Computed values

V3W2Al (No. 123)
functional: HISS
density of electronic states g(E) within roughly 0.2 eV on either side of the Fermi level: 0.506 states/eV per atom

YHfPt6 (No. 123)
functional: WC
density of electronic states g(E) within roughly 0.2 eV on either side of the Fermi level: 0.467 states/eV per atom

Ni2AuIn2 (P4/mbm), (100) surface, 10.3 Å film
functional: r2SCAN+rVV10
density of electronic states g(E) within roughly 0.2 eV on either side of the Fermi level: 0.528 states/eV per atom

Ca2ScPd3, (101) film, about 10 Å thick (on the ordered crystal's own axes)
functional: MVS
density of electronic states g(E) within roughly 0.2 eV on either side of the Fermi level: 0.591 states/eV per atom

SrZn2 (P4/nmm)
functional: DFT (LDA)
density of electronic states g(E) within roughly 0.2 eV on either side of the Fermi level: 0.719 states/eV per atom

Hf2ZrRhAu2Al3(010) slab (No. 38), d_slab = 5.8 Å
functional: DFT-r2SCAN
density of electronic states g(E) within roughly 0.2 eV on either side of the Fermi level: 0.678 states/eV per atom

Ti3Ru(100) slab (No. 71), d_slab = 9.2 Å
functional: HSEsol
density of electronic states g(E) within roughly 0.2 eV on either side of the Fermi level: 0.821 states/eV per atom

Sn2AsS (No. 166), -3.6% [11-20] uniaxial strain
functional: DFT (LDA)
density of electronic states g(E) within roughly 0.2 eV on either side of the Fermi level: 0.470 states/eV per atom
Fermi-surface average of v_F: 7.244 10⁵ m/s
uniaxial stress (+ tensile, − compressive): -2.383 GPa

Ti3TaNb2Ru6(10-10) slab (No. 164), d_slab = 3.8 Å
functional: DFT-PBEsol
remark: doubtful
density of electronic states g(E) within roughly 0.2 eV on either side of the Fermi level: 0.952 states/eV per atom

ScHfGa4 (No. 216), at the lattice parameters of ScHfAl4
functional: DFT-HSE06
density of electronic states g(E) within roughly 0.2 eV on either side of the Fermi level: 0.292 states/eV per atom

Nb2Au4Cd3 (No. 164), at the lattice parameters of Zr2Au4Cd3
functional: SOGGA
density of electronic states g(E) within roughly 0.2 eV on either side of the Fermi level: 0.617 states/eV per atom

TiTaMo4(010) slab (No. 65), d_slab = 14.3 Å
functional: DFT-PBEsol
density of electronic states g(E) within roughly 0.2 eV on either side of the Fermi level: 1.167 states/eV per atom

ScGeSbSe4 (No. 160)
functional: DFT (LDA)
density of electronic states g(E) within roughly 0.2 eV on either side of the Fermi level: 0.089 states/eV per atom

rock salt indium monophosphide (No. 225), +2.4% [110] uniaxial strain
functional: HSE03
density of electronic states g(E) within roughly 0.2 eV on either side of the Fermi level: 0.458 states/eV per atom
Fermi-surface average of v_F: 7.732 10⁵ m/s

Mn3Ge (Pm-3m), -3% uniaxial strain along [001]
functional: DFT-r2SCAN
density of electronic states g(E) within roughly 0.2 eV on either side of the Fermi level: 0.644 states/eV per atom
Fermi-surface average of v_F: 2.480 10⁵ m/s
spin polarization P close to the Fermi level: -29.92 %
highest spin moment of any atom: 3.045 μB
experiment: unstrained Mn3Ge (D0_19, P63/mmc): ordered moment 2.4 μB (for Mn, 77 K, composition Mn3.4Ge)

V3Cu2 (No. 139), 4 GPa
functional: PBEsol+SOC
density of electronic states g(E) within roughly 0.2 eV on either side of the Fermi level: 0.738 states/eV per atom

CaSc2PdPt (Cmcm)
functional: MVS
density of electronic states g(E) within roughly 0.2 eV on either side of the Fermi level: 0.660 states/eV per atom

TaWRu6 (No. 123)
functional: BEEF-vdW
density of electronic states g(E) within roughly 0.2 eV on either side of the Fermi level: 1.117 states/eV per atom

ordered Ge0.75Sn0.25 (No. 156)
functional: WC
density of electronic states g(E) within roughly 0.2 eV on either side of the Fermi level: 0.198 states/eV per atom

Au3AgIn5 (No. 119)
functional: MS2
density of electronic states g(E) within roughly 0.2 eV on either side of the Fermi level: 0.320 states/eV per atom

CrAs2Se6 (No. 146), ε_biax = +0.8% in the (0001) plane
functional: rev-vdW-DF2
density of electronic states g(E) within roughly 0.2 eV on either side of the Fermi level: 0.492 states/eV per atom
spin polarization P close to the Fermi level: 78.61 %
highest spin moment of any atom: 2.436 μB
energy relative to the unstrained structure: 0.371 meV per atom
mean in-plane normal stress in the tension-positive convention: 0.389 GPa

MgPt3Ag2 (No. 164)
functional: DFT-PBEsol
density of electronic states g(E) within roughly 0.2 eV on either side of the Fermi level: 0.289 states/eV per atom
C11: 270.4 GPa
C12: 140.3 GPa
C13: 100.8 GPa
C33: 306.6 GPa
C44: 31.17 GPa

Fe2Co (No. 227), at the lattice parameters of Fe2Pd
functional: DFT-HSE06
density of electronic states g(E) within roughly 0.2 eV on either side of the Fermi level: 0.341 states/eV per atom
spin polarization P close to the Fermi level: -41.14 %
highest spin moment of any atom: 3.051 μB

NbPd3Zn2 (No. 123)
functional: DFT-PBEsol
density of electronic states g(E) within roughly 0.2 eV on either side of the Fermi level: 0.394 states/eV per atom

MgSnP (No. 129)
functional: DFT-r2SCAN
density of electronic states g(E) within roughly 0.2 eV on either side of the Fermi level: 0.227 states/eV per atom

Nb2TiCN2 (No. 139)
functional: LAK
density of electronic states g(E) within roughly 0.2 eV on either side of the Fermi level: 0.329 states/eV per atom

CaAg2Sn (No. 225)
functional: DFT-HSE06
density of electronic states g(E) within roughly 0.2 eV on either side of the Fermi level: 0.165 states/eV per atom

VPd3 (No. 221), ε_biax = +0.5% in the (001) plane
functional: PBEsol+SOC
density of electronic states g(E) within roughly 0.2 eV on either side of the Fermi level: 1.215 states/eV per atom
highest spin moment of any atom: 1.348 μB
maximum absolute site-resolved orbital moment m_orb: 0.024 μB

CaNb2Pt2 (No. 139)
functional: HSEsol
density of electronic states g(E) within roughly 0.2 eV on either side of the Fermi level: 0.605 states/eV per atom

BaRh3Al2 (No. 191), at the lattice parameters of BaRh3Sn2
functional: DFT-PBEsol
remark: doubtful: the k-mesh, or the interpolation on it, may be too coarse
density of electronic states g(E) within roughly 0.2 eV on either side of the Fermi level: 0.578 states/eV per atom

Nb6GaSn (No. 200), at the lattice parameters of Nb6AlGa
functional: MS2
density of electronic states g(E) within roughly 0.2 eV on either side of the Fermi level: 1.414 states/eV per atom

HfZr3Nb, (010)-oriented slab, roughly 14 angstroms thick, using the ordered phase's crystallographic axes, outermost zirconium atoms replaced by titanium
functional: DFT-PBEsol
density of electronic states g(E) within roughly 0.2 eV on either side of the Fermi level: 1.451 states/eV per atom